Boltzmann equation in r2SCAN gives vanadium(II) oxide [P6$_3$/mmc] (temperature: 300, grain: 2) (remark: without scattering by spins) a mean lattice thermal conductivity at 300 K by the Boltzmann equation in r2SCAN of 61.80 W/(m K), a lattice thermal conductivity in its worst direction at 300 K by the Boltzmann equation in r2SCAN of 61.26 W/(m K), a ratio of the best direction's lattice thermal conductivity to the worst's at 300 K by the Boltzmann equation in r2SCAN of 1.03 and a mean lattice thermal conductivity in grains of 2 nm at 300 K by the Boltzmann equation in r2SCAN of 3.04 W/(m K).
Boltzmann equation in r2SCAN gives lanthanum oxyselenide [P$\bar{3}$m1] (temperature: 300) a mean lattice thermal conductivity at 300 K by the Boltzmann equation in r2SCAN of 9.93 W/(m K), a lattice thermal conductivity in r2SCAN at 300 K in the worst direction of 8.55 W/(m K), a ratio of the best direction's lattice thermal conductivity to the worst's at 300 K by the Boltzmann equation in r2SCAN of 1.24, a mean width of the phonons, as a share of their frequency, at 300 K by the Boltzmann equation in r2SCAN of 1.73 % and a share of the lattice thermal conductivity that is tunnelling between modes at 300 K by the Boltzmann equation in r2SCAN of 1.26 %.
Boltzmann equation in r2SCAN predicts that CuGaSeS [Cc] (temperature: 300) has a mean lattice thermal conductivity at 300 K by the Boltzmann equation in r2SCAN of 7.59 W/(m K), a lattice thermal conductivity in its worst direction at 300 K by the Boltzmann equation in r2SCAN of 6.66 W/(m K), a ratio of the best direction's lattice thermal conductivity to the worst's at 300 K by the Boltzmann equation in r2SCAN of 1.31, a mean width of the phonons, as a share of their frequency, at 300 K by the Boltzmann equation in r2SCAN of 2.10 % and a share of the lattice thermal conductivity that is tunnelling between modes at 300 K by the Boltzmann equation in r2SCAN of 1.32 %.
Boltzmann equation in r2SCAN+rVV10 predicts that GeSiTe3 [P-3] (temperature: 300) has a mean lattice thermal conductivity at 300 K by the Boltzmann equation in r2SCAN of 0.96 W/(m K), a lattice thermal conductivity in its worst direction at 300 K by the Boltzmann equation in r2SCAN of 0.69 W/(m K), a ratio of the best direction's lattice thermal conductivity to the worst's at 300 K by the Boltzmann equation in r2SCAN of 1.57, a mean width of the phonons, as a share of their frequency, at 300 K by the Boltzmann equation in r2SCAN of 1.97 % and a share of the lattice thermal conductivity that is tunnelling between modes at 300 K by the Boltzmann equation in r2SCAN of 7.06 %.
Boltzmann equation in r2SCAN gives BeSnP2 [I-42d] (temperature: 300, grain: 1000) a mean lattice thermal conductivity at 300 K by the Boltzmann equation in r2SCAN of 35.54 W/(m K), a lattice thermal conductivity in its worst direction at 300 K by the Boltzmann equation in r2SCAN of 32.98 W/(m K), a ratio of the best direction's lattice thermal conductivity to the worst's at 300 K by the Boltzmann equation in r2SCAN of 1.12, a mean width of the phonons, as a share of their frequency, at 300 K by the Boltzmann equation in r2SCAN of 0.28 %, a share of the lattice thermal conductivity that is tunnelling between modes at 300 K by the Boltzmann equation in r2SCAN of 0.39 % and a mean lattice thermal conductivity in grains of 1000 nm at 300 K by the Boltzmann equation in r2SCAN of 21.78 W/(m K).
Boltzmann equation in r2SCAN gives Ag3TaTe4 [P-43m] (temperature: 300) a mean lattice thermal conductivity at 300 K by the Boltzmann equation in r2SCAN of 2.31 W/(m K), a lattice thermal conductivity in its worst direction at 300 K by the Boltzmann equation in r2SCAN of 2.31 W/(m K), a ratio of the best direction's lattice thermal conductivity to the worst's at 300 K by the Boltzmann equation in r2SCAN of 1.00, a mean width of the phonons, as a share of their frequency, in r2SCAN at 300 K of 2.9 % and a share of the lattice thermal conductivity that is tunnelling between modes at 300 K by the Boltzmann equation in r2SCAN of 2.30 %.
Boltzmann equation in r2SCAN gives ZnBe$_{26}$O$_{27}$ [F$\bar{4}$3m] (temperature: 300) a mean lattice thermal conductivity at 300 K by the Boltzmann equation in r2SCAN of 84.39 W/(m K), a lattice thermal conductivity in r2SCAN at 300 K in the worst direction of 84.4 W/(m K), a ratio of the best direction's lattice thermal conductivity to the worst's at 300 K by the Boltzmann equation in r2SCAN of 1.00 and a mean width of the phonons, as a share of their frequency, at 300 K by the Boltzmann equation in r2SCAN of 0.23 %.